| compound | symmetry | case | functional | remark | result |
|---|---|---|---|---|---|
| PtPd2Ge4 | R-3m | - | PBEsol+DMFT | - | max. long-lived d moment (PM state) 0.018 μ_B; largest unscreened (instantaneous) d-shell local moment 0.785 μ_B; quasiparticle mass enhancement 1.009 |
| Ga2SbSe4 | P4/nnc | N_Se defect, under the most favorable growth conditions for the defect | r²SCAN+rVV10 with HSE06 band edges | - | midgap formation energy 1.87 eV |
| Ba2ZnAl5 | Cmcm | - | r2SCAN | - | magnetic moment per atom 0.05 μB/atom |
| LiAuP2 | Cc | - | r2SCAN | - | electron band mass 0.38 m0 |
| SrMg5Sn2 | Immm | - | r2SCAN | - | formation energy -0.30 eV/atom |
| ScCoNi | Imma | - | r2SCAN | - | logarithmic volume derivative of the magnetic moment 1.73; B 145 GPa |
| HfTaIr2 | P4/mmm | - | r2SCAN | - | abs. cross section per particle volume (small sphere in water, 400–700 nm) 10 μm²/μm³; abs. cross section per particle volume (small sphere in water, 700–1350 nm) 7.7 μm²/μm³ |
| HfZrO | P2_1/c | (010) face, a half-occupied layer of O termination above HfZr | r2SCAN | - | change in distance of the outermost O atoms from the slab midplane on relaxation -0.16 angstrom |
| K2NiF4-type K2FeF4 | - | - | r²SCAN+U | - | square root of the per-axis mean-square displacement (MSD) of K at 298 K 0.139 angstrom; square root of the per-axis mean-square displacement (MSD) of Fe at 298 K 0.091 angstrom; square root of the per-axis mean-square displacement (MSD) of F at 298 K 0.156 angstrom |
| CsCrP2O7 | P2_1/c | (001) face, O termination above O and Cs, from the bulk band edges | r²SCAN+U | - | surface electron affinity (EA) 3.49 eV |
| K3PdH5 | P4/mbm | - | r²SCAN+SOC | - | spin splitting ΔE_VB 0.00 meV; valence-band spin-splitting coefficient α 0.00 eV Å; spin splitting of the conduction band 0.00 meV; spin-splitting strength α in the conduction band 0.00 eV Å |
| Ti2Ge | I4/mcm | - | rVV10 | doubtful: it includes the strain energy of another functional's geometry | formation energy -0.48 eV/atom |